Calculated properties

Task: estimate the DFT-PBEsol result for tetragonal In<sub>4</sub>AlP<sub>3</sub>Sb<sub>2</sub> in I-4m2, tetragonal.
Answer: unit cell volume (20 atoms) 556.0 Å³ and volume per atom 27.80 Å³

Q: What does DFT-r2SCAN give for tetragonal PdO in P4<sub>2</sub>/mmc, tetragonal?
A: The unit cell volume is 50.15 Å³ and the number of atoms in the cell is 4.

Task: estimate the vdW-DF2 result for monoclinic CuSbI<sub>4</sub> in P2/m, monoclinic.
Answer: unit cell volume 229.5 Å³ and number of formula units Z 1

Q: What does MACE-MPA-0 (machine-learned potential) give for rhombohedral Zn<sub>2</sub>SeTe in R3m, rhombohedral?
A: The unit cell volume (hexagonal axes) is 320.3 Å³ and the number of atoms in the cell is 12.

Q: What does r2SCAN+rVV10 give for monoclinic (H<sub>3</sub>O)Cd(HCl)BrClF in C2/m, monoclinic?
A: The unit cell volume is 635.2 Å³ and the number of formula units Z is 4.

Q: What does SevenNet-l3i5 (machine-learned potential) give for orthorhombic intermetallic Rh<sub>2</sub>Pt<sub>7</sub> in Fmmm, orthorhombic?
A: The unit cell volume is 554.8 Å³ and the number of formula units Z is 4.

Q: What does DFT (LDA) give for monoclinic rubidium potassium gold arsenide (RbKAuAs) in P2<sub>1</sub>/m, monoclinic?
A: The unit cell volume is 226.9 Å³ and the number of formula units Z is 2.

Q: What does DFT-HSE06 give for tetragonal sodium uranium oxide (Na<sub>2</sub>UO<sub>4</sub>) in I4/mmm, tetragonal?
A: The unit cell volume (Z = 2) is 217.7 Å³ and the volume per atom is 15.55 Å³.

Q: What does MACE-MPA-0 (machine-learned potential) give for CuPt-ordered GaInAs2 in R3m?
A: The unit cell volume (hexagonal axes) is 321.9 Å³ and the number of atoms in the cell is 12.

Q: What does DFT-r2SCAN give for NiGaSb in F-43m?
A: The unit cell volume (12 atoms) is 211.7 Å³.

Task: estimate the DFT-PBE result for RuB2-type OsB<sub>2</sub>.
Answer: unit cell volume (6 atoms) 55.44 Å³ and volume per atom 9.240 Å³

Task: estimate the r2SCAN+rVV10 result for monoclinic potassium palladium aluminum chloride (KPdAlCl<sub>6</sub>) in P2<sub>1</sub>/m, monoclinic.
Answer: unit cell volume 479.0 Å³ and number of atoms in the cell 18

Q: What does DFT-r2SCAN give for rhombohedral mercury magnesium sulfide (HgMgS<sub>2</sub>) in R3m, rhombohedral?
A: The unit cell volume (hexagonal axes) is 291.5 Å³, the number of formula units Z is 3 and the volume per atom is 24.29 Å³.

Q: What does PET-OMat-S (machine-learned potential) give for GaSbSTe2 in R3m?
A: The unit cell volume (hexagonal axes, 15 atoms) is 407.4 Å³.

Task: estimate the PET-OMAD-S (machine-learned potential) result for tetragonal LaOCl in P4/nmm.
Answer: unit cell volume 118.0 Å³ and number of atoms in the cell 6

Q: What does PET-OMat-S+D3(BJ) (machine-learned potential) give for monoclinic potassium lithium gallium oxide (K<sub>2</sub>Li<sub>3</sub>GaO<sub>4</sub>) in P2<sub>1</sub>/c, monoclinic?
A: The unit cell volume (40 atoms) is 488.1 Å³.

Q: What does DFT-PBEsol give for orthorhombic intermetallic MoCu in Pmma, orthorhombic?
A: The unit cell volume is 53.48 Å³ and the number of atoms in the cell is 4.

Task: estimate the r2SCAN+SOC result for hexagonal intermetallic LiZrPd<sub>2</sub> in P6<sub>3</sub>/mmc, hexagonal.
Answer: unit cell volume (8 atoms) 132.9 Å³ and volume per atom 16.61 Å³

Q: What does r2SCAN+rVV10 give for trigonal intermetallic PuMg<sub>2</sub>Bi<sub>2</sub> in P-3m1, trigonal?
A: The unit cell volume (5 atoms) is 149.2 Å³.

Task: estimate the MS0 result for tetragonal intermetallic Ta<sub>2</sub>Mn in I4/mcm, tetragonal.
Answer: unit cell volume 187.6 Å³ and number of formula units Z 4

Task: estimate the DFT-PBEsol result for In2AlSb3 in I-4m2.
Answer: unit cell volume (12 atoms) 393.0 Å³ and volume per atom 32.75 Å³

Task: estimate the DFT-PBEsol result for LiNbO3-type ZnPbO<sub>3</sub>.
Answer: unit cell volume (hexagonal axes, Z = 6) 366.3 Å³

Q: What does PET-OMat-S (machine-learned potential) give for rhombohedral LaTlSSe in R3m, rhombohedral?
A: The unit cell volume (hexagonal axes) is 375.0 Å³ and the number of atoms in the cell is 12.

Q: What does PBE+D3(BJ) give for tetragonal copper tin oxide (CuSnO<sub>2</sub>) in P4mm, tetragonal?
A: The unit cell volume (Z = 1) is 61.04 Å³ and the volume per atom is 15.26 Å³.

Task: estimate the DFT-r2SCAN result for tetragonal intermetallic Ru<sub>5</sub>NiAl<sub>6</sub> in P4/mmm, tetragonal.
Answer: unit cell volume 156.6 Å³ and number of formula units Z 1

Q: What does DFT-r2SCAN give for Ba2MgIn in Cmcm?
A: The unit cell volume (16 atoms) is 619.0 Å³.

Q: What does DFT-PBEsol give for orthorhombic nickel cobalt silicide (NiCo<sub>2</sub>Si<sub>6</sub>) in Immm, orthorhombic?
A: The unit cell volume is 226.5 Å³ and the number of formula units Z is 2.

Q: What does DFT-HSE06 give for cubic intermetallic TaMnIrAl in F-43m, cubic?
A: The unit cell volume (16 atoms) is 223.8 Å³ and the volume per atom is 13.99 Å³.

Task: estimate the PET-OMat-S+D3(BJ) (machine-learned potential) result for orthorhombic silver gold aluminum sulfide (AgAuAl<sub>2</sub>S<sub>4</sub>) in P222<sub>1</sub>, orthorhombic.
Answer: unit cell volume (Z = 2) 330.7 Å³ and volume per atom 20.67 Å³

Task: estimate the DFT-r2SCAN result for tetragonal cadmium indium tin arsenide (CdIn<sub>2</sub>SnAs<sub>4</sub>) in I-42m, tetragonal.
Answer: unit cell volume (16 atoms) 454.9 Å³

Task: estimate the DFT-PBEsol result for monoclinic In<sub>2</sub>GaAlSbAs<sub>3</sub> in Cm, monoclinic.
Answer: unit cell volume (16 atoms) 430.3 Å³

Task: estimate the DFT-PBEsol result for CaSrTi2O6 in Amm2.
Answer: unit cell volume (20 atoms) 233.6 Å³